DFT results

formula & space group & theory & remark & result \\
\hline
Ti-Co compound TiCo₇ & Fm3̄m & MACE-MPA-0 (machine-learned potential) & - & unit-cell volume 363.2 Å³; number of formula units Z 4 \\
Bi₄P₄TeS₃ & Pm & DFT (PBEsol) & - & volume of the unit cell 277.3 Å³; number of formula units Z 1 \\
rutile (titanium dioxide) & - & DFT (PBEsol) & - & volume of the unit cell 61.98 Å³; number of formula units Z 2 \\
half-Heusler PdMnSb & - & DFT (PBEsol) & - & cell volume 229.2 Å³; number of formula units Z 4 \\
K₂MnCl₄Br₂ & I4/mmm & BLYP & - & cell volume 520.8 Å³; number of formula units Z 2 \\
ordered Sb₂S₀.₅Se₂.₅ & C2/m & DFT (PBEsol) & - & volume of the unit cell (20 atoms) 547.3 Å³ \\
altaite (lead telluride) & - & PBE+SOC & - & cell volume V 286.3 Å³; number of atoms in the cell 8 \\
Ti-Rh-Ni compound Ti₆RhNi & Pm3̄ & MACE-MPA-0 (machine-learned potential) & - & volume of the conventional unit cell 121.9 Å³; number of formula units Z 1 \\
RbNiF₆ (rubidium nickel fluoride) & R3̄m & SevenNet-l3i5 (machine-learned potential) & - & volume of the conventional unit cell (hexagonal axes, 24 atoms) 377.9 Å³; volume per atom 15.75 Å³ \\
PbCd(SeO₄)₂ & R3̄ & DFT (r2SCAN) & - & cell volume V (hexagonal axes, 36 atoms) 497.2 Å³ \\
CeNi₄IrAs₃ (cerium nickel iridium arsenide) & Cmc2₁ & DFT (PBE) & - & unit cell volume 556.9 Å³; number of formula units Z 4; volume per atom 15.47 Å³ \\
K4Ge(P2S6)2 & C2/c & optB86b-vdW & - & conventional cell volume 2118 Å³; number of atoms in the cell 84 \\
La4WSi5O18 & P1 & DFT (r2SCAN) & - & unit cell volume 423.6 Å³; number of formula units Z 1; volume per atom 15.13 Å³ \\
Sn₂CuO₃ (tin copper oxide) & P4/nmm & rev-vdW-DF2 & - & conventional cell volume 201.9 Å³; number of formula units Z 2 \\
BiMg₂Se₃F & P2₁/m & r²SCAN+rVV10 & - & unit cell volume (Z = 8) 1231 Å³ \\
Li₃H₂F & Immm & DFT (PBEsol) & - & unit cell volume 96.39 Å³; number of atoms in the cell 12 \\
Al₅P₄Sb & Imm2 & GFN1-xTB (tight binding) & - & volume of the conventional unit cell 438.9 Å³; number of formula units Z 2 \\
KCdCl3 & R-3 & r²SCAN+rVV10 & - & unit cell volume (hexagonal axes, 30 atoms) 847.5 Å³ \\
Hf3PbC2 & P63/mmc & DFT (r2SCAN) & - & unit cell volume (Z = 2) 192.8 Å³; volume per atom 16.07 Å³ \\
TiS₃ (titanium trisulfide) & P2₁/m & r²SCAN+rVV10 & - & unit cell volume (8 atoms) 148.6 Å³; volume per atom 18.58 Å³ \\
h-boron nitride & - & rev-vdW-DF2 & - & unit cell volume 35.78 Å³; number of atoms in the cell 4; volume per atom 8.945 Å³ \\
PdPtSb4 & P21/c & DFT (r2SCAN) & - & unit cell volume (12 atoms) 276.5 Å³ \\
Cl₃F & Cmc2₁ & rev-vdW-DF2 & - & unit cell volume (16 atoms) 370.1 Å³ \\
Pb₂ZrTaO₆ (lead zirconium tantalum oxide) & P4/mmm & DFT (PBEsol) & - & volume of the conventional unit cell 137.4 Å³; number of atoms in the cell 10 \\
Cs₂LiRhCl₆ (cesium lithium rhodium chloride) & P3̄m1 & PET-OMAD-S (machine-learned potential) & - & unit cell volume 262.9 Å³; number of atoms in the cell 10 \\
antiperovskite Sc3InN & Pm-3m & AM05 & - & cell volume 87.07 Å³; number of atoms in the cell 5 \\
HgAlGaSe2 & C2/m & PBE0+SOC & doubtful: it relaxed to a cell whose proportions differ from the given one's by over 8% & unit cell volume 592.6 Å³; number of atoms in the cell 20 \\
As₂Se₅ (arsenic pentaselenide) & Fdd2 & DFT (PBEsol) & - & unit-cell volume 2056 Å³; number of formula units Z 8; volume per atom 36.71 Å³ \\
TaGa₂Si (tantalum gallium silicide) & Cmmm & DFT (PBEsol) & - & conventional cell volume 122.4 Å³; number of formula units Z 2 \\
Ga₂Al₂Sb₃As & Pm & PET-OMAD-S (machine-learned potential) & - & unit-cell volume (8 atoms) 217.5 Å³ \\
BaTi₁₂Se₁₆ (barium titanium selenide) & P1̄ & DFT (r2SCAN) & - & unit cell volume (29 atoms) 613.6 Å³ \\
Ra-Mg-Al compound Ra₆Mg₁₉Al₄ & F4̄3m & DFT (r2SCAN) & - & cell volume V 3431 Å³; number of atoms in the cell 116; volume per atom 29.58 Å³ \\